Simulation summary

Tl4YNp3S8 (R-3m); r²SCAN+rVV10; unit cell volume (hexagonal axes): 1285 Å³; number of atoms in the cell: 48; volume per atom: 26.78 Å³
CdZnSe2 (P-4m2); DFT-LDA; unit cell volume: 96.40 Å³; number of formula units Z: 1
Sr₂In₆Cd (P3̄m1); r²SCAN; unit cell volume: 251.8 Å³; number of atoms in the cell: 9
ThMn₃Al₂ (P6/mmm); r²SCAN; unit cell volume (Z = 1): 109.8 Å³; volume per atom: 18.30 Å³
NiAs-type VP (P63/mmc); GGA-PBEsol; unit cell volume (4 atoms): 51.46 Å³
C₁₆H₄Cl₄N₄ (P1̄); PET-OMAD-S+D3(BJ) (machine-learned potential) (remark: doubtful: it relaxed to a cell whose proportions differ from the given one's by over 8%); unit cell volume: 343.4 Å³; number of formula units Z: 1; volume per atom: 12.26 Å³
SrNb₂C₂ (P2/m); r²SCAN; unit cell volume: 87.99 Å³; number of formula units Z: 1
YTe (P6₃/mmc); PET-OMAD-S (machine-learned potential); unit cell volume: 224.4 Å³; number of formula units Z: 4
SnMo₂S₅Te (P3m1); vdW-DF2; unit cell volume (Z = 1): 208.2 Å³; volume per atom: 23.14 Å³
Sr₃Cu₂O₇ (I4/mmm); r²SCAN; unit cell volume: 293.8 Å³; number of atoms in the cell: 24
KV3O8 (P21/m); r²SCAN; unit cell volume (24 atoms): 319.9 Å³
NaSc₄B₄O₂N (P3̄m1); r²SCAN; unit cell volume (24 atoms): 259.2 Å³
Au₂CuIn (P3m1); GGA-PBEsol; unit cell volume (Z = 1): 68.02 Å³
ScSF (P4/nmm); HSE; unit cell volume: 82.06 Å³; number of atoms in the cell: 6
Hf₃ZrO₈ (Amm2); GGA-PBE; unit cell volume (24 atoms): 271.3 Å³
CsCrN2 (Fd-3m); r²SCAN; unit cell volume: 550.7 Å³; number of atoms in the cell: 32; volume per atom: 17.21 Å³